First-principles data

Within r2SCAN+U+rVV10, Sr<sub>2</sub>CoO<sub>2</sub>Br<sub>2</sub> (space group #139) is found to have a slope of E<sub>g</sub> versus pressure of -10.3 meV/GPa, a theoretical change in band gap per unit volumetric strain of 0.40 eV, a theoretical hydrostatic deformation potential of the lowest direct gap (dE/d ln V) of 0.34 eV, a d ln M/d ln V of 0.02 and an inverse volume compressibility of 39.0 GPa.

Within r²SCAN, Ni2In-type CaF<sub>2</sub> is found to have a slope of E<sub>g</sub> versus pressure of 58.1 meV/GPa, a theoretical change in band gap per unit volumetric strain of -3.84 eV, a theoretical hydrostatic deformation potential of the lowest direct gap (dE/d ln V) of -3.84 eV and an inverse volume compressibility of 66.1 GPa. As measured, it has a bulk modulus of 118 GPa (Ni2In type).

Within r2SCAN+U, Cs<sub>8</sub>Fe<sub>2</sub>O<sub>7</sub> (space group #14) is found to have a slope of E<sub>g</sub> versus pressure of 142 meV/GPa, a theoretical change in band gap per unit volumetric strain of -4.40 eV, a theoretical hydrostatic deformation potential of the lowest direct gap (dE/d ln V) of -4.64 eV, a d ln M/d ln V of 0.04 and an inverse volume compressibility of 31.1 GPa.

Within r²SCAN, GaSi<sub>3</sub>C<sub>3</sub>N (space group #6) is found to have a slope of E<sub>g</sub> versus pressure of 9.5 meV/GPa, a theoretical change in band gap per unit volumetric strain of -2.10 eV, a theoretical hydrostatic deformation potential of the lowest direct gap (dE/d ln V) of -2.91 eV and an inverse volume compressibility of 221 GPa.

Within r²SCAN, HP-KB<sub>3</sub>O<sub>5</sub> (space group #15) is found to have a slope of E<sub>g</sub> versus pressure of 191 meV/GPa, a theoretical change in band gap per unit volumetric strain of -9.19 eV, a theoretical hydrostatic deformation potential of the lowest direct gap (dE/d ln V) of -9.19 eV and an inverse volume compressibility of 48.1 GPa.

Within r2SCAN+rVV10, C<sub>8</sub>H<sub>6</sub>N<sub>2</sub>O<sub>4</sub> (space group #20) is found to have a slope of E<sub>g</sub> versus pressure of -104 meV/GPa, a theoretical change in band gap per unit volumetric strain of 1.70 eV, a theoretical hydrostatic deformation potential of the lowest direct gap (dE/d ln V) of 1.43 eV and an inverse volume compressibility of 16.4 GPa.

Within r²SCAN, PbP<sub>7</sub> (space group #14) is found to have a slope of E<sub>g</sub> versus pressure of -58.2 meV/GPa, a theoretical change in band gap per unit volumetric strain of 1.78 eV, a theoretical hydrostatic deformation potential of the lowest direct gap (dE/d ln V) of 2.27 eV and an inverse volume compressibility of 30.5 GPa.

Within r²SCAN, GaRuO4 (space group P21/c) is found to have a slope of E<sub>g</sub> versus pressure of -5.8 meV/GPa, a theoretical change in band gap per unit volumetric strain of 1.30 eV, a theoretical hydrostatic deformation potential of the lowest direct gap (dE/d ln V) of 1.51 eV, a d ln M/d ln V of 0.63 and an inverse volume compressibility of 222 GPa.

BaCa2MoN4 (space group Pbca) was studied in r²SCAN, where its slope of E<sub>g</sub> versus pressure equals 22.4 meV/GPa, its theoretical change in band gap per unit volumetric strain equals -1.64 eV, its theoretical hydrostatic deformation potential of the lowest direct gap (dE/d ln V) equals -2.06 eV and its inverse volume compressibility equals 73.4 GPa.

Within r2SCAN+rVV10, Sr<sub>5</sub>Bi<sub>2</sub>Sb<sub>2</sub> (space group #64) is found to have a slope of E<sub>g</sub> versus pressure of -47.2 meV/GPa, a theoretical change in band gap per unit volumetric strain of 1.62 eV, a theoretical hydrostatic deformation potential of the lowest direct gap (dE/d ln V) of 1.01 eV and an inverse volume compressibility of 34.3 GPa.

Within r²SCAN, BaEr<sub>2</sub>CuO<sub>5</sub> (space group #62) (remark: 4f levels left out; 4f moments left out) is found to have a slope of E<sub>g</sub> versus pressure of 1.3 meV/GPa, a theoretical change in band gap per unit volumetric strain of -0.18 eV, a theoretical hydrostatic deformation potential of the lowest direct gap (dE/d ln V) of -0.12 eV, a d ln M/d ln V of 0.05 and an inverse volume compressibility of 139 GPa.

Within r²SCAN, Ca<sub>4</sub>SiN<sub>4</sub> (space group #14) is found to have a slope of E<sub>g</sub> versus pressure of 44.0 meV/GPa, a theoretical change in band gap per unit volumetric strain of -3.98 eV, a theoretical hydrostatic deformation potential of the lowest direct gap (dE/d ln V) of -3.98 eV and an inverse volume compressibility of 90.5 GPa.